Calculated properties

Compound  Space group  System  Method  Remark  Result
Ga9As8N  P31m  -  r2SCAN  -  shortest Ga–N distance 2.05 Å; shortest Ga–As distance 2.40 Å
Ni3 Pd1 Tl8  Pm-3m, No. 221  -  r2SCAN  without LO-TO splitting  highest-frequency Γ mode without LO–TO splitting 140 cm⁻¹
ordered In0.125Ga0.875N  Cm, No. 8  N antisite on the Ga site (NGa), Wyckoff position 4b at (0.34, 0.25, 0.17)  HSE06  further charges may be stable  (+2/+1) charge transition level above the VBM 0.91 eV; (+2/+1) charge transition level below the CBM 1.78 eV; (+1/0) charge transition level above the VBM 1.41 eV; (+1/0) charge transition level below the CBM 1.28 eV; (0/-1) charge transition level above the VBM 1.97 eV; (0/-1) charge transition level below the CBM 0.72 eV
Ga3 Ir1 Sc3 Si2  P-62m, No. 189  -  r2SCAN  -  interband part of Im ε(ω) at a photon energy of 0.5 eV 25; interband part of Im ε(ω) at a photon energy of 0.75 eV 9.3; interband part of Im ε(ω) at a photon energy of 1 eV 13; interband part of Im ε(ω) at a photon energy of 1.25 eV 21; interband part of Im ε(ω) at a photon energy of 1.5 eV 18; interband part of Im ε(ω) at a photon energy of 2 eV 21